Simulation summary

orthorhombic K<sub>3</sub>Pt<sub>2</sub>O<sub>4</sub> (Cmcm, #63), neutral platinum monovacancy (site 1 of 2), 36-atom supercell / DFT-HSE06 (remark: doubtful: the average over energy may be far from the value at the Fermi level itself, and can even change the other way) / average DOS within approximately ±0.4 eV of the Fermi level: 0.217 states/eV per atom
Ti5Ru6Al (Immm) / DFT-PBEsol / average DOS within approximately ±0.4 eV of the Fermi level: 0.346 states/eV per atom / Hill shear modulus: 115.0 GPa / Hill-averaged Young's modulus: 296.2 GPa / ν<sub>VRH</sub>: 0.288 / longitudinal wave velocity of the polycrystalline aggregate: 6.681 km/s / polycrystalline transverse sound velocity: 3.648 km/s
tetragonal MnFe<sub>9</sub>Co<sub>2</sub> (P4/mmm, #123), chromium-for-iron substitution (site 4 of 4), site fraction 1/18 / DFT-r2SCAN (remark: doubtful) / average DOS within approximately ±0.4 eV of the Fermi level: 0.569 states/eV per atom / spin polarisation near the Fermi level: -13.45 % / cell spin magnetic moment: 52.88 μ_B / highest spin moment of any atom: 2.747 μ_B
orthorhombic Pd<sub>7</sub>Au<sub>3</sub>Zn<sub>2</sub> (Fmmm, #69), silver-for-zinc substitution, site fraction 1/6 / vdW-DF3-opt1 / average DOS within approximately ±0.4 eV of the Fermi level: 0.759 states/eV per atom
monoclinic Ni<sub>2</sub>CuAuSe<sub>8</sub> (C2/m, #12), using the Ni<sub>2</sub>CuAuTe<sub>8</sub> cell parameters / vdW-DF-C09 / average DOS within approximately ±0.4 eV of the Fermi level: 0.535 states/eV per atom
orthorhombic MoCS (Cmc2<sub>1</sub>, #36), chlorine-for-sulfur substitution, site fraction 1/12 / DFT-PBEsol / average DOS within approximately ±0.4 eV of the Fermi level: 0.239 states/eV per atom
calcium cobalt copper boride CaCo3CuB (P6/mmm, #191), (0001)-plane biaxial strain: -0.75% / DFT-PBEsol / average DOS within approximately ±0.4 eV of the Fermi level: 1.106 states/eV per atom / spin polarisation near the Fermi level: -59.78 % / highest spin moment of any atom: 0.861 μ_B / strain energy per atom: 0.775 meV/atom / mean in-plane stress σ<sub>∥</sub> (positive = tensile): -1.533 GPa
tetragonal MgIrNiGa (I-4m2, #119) / DFT-HSE06 / average DOS within approximately ±0.4 eV of the Fermi level: 0.248 states/eV per atom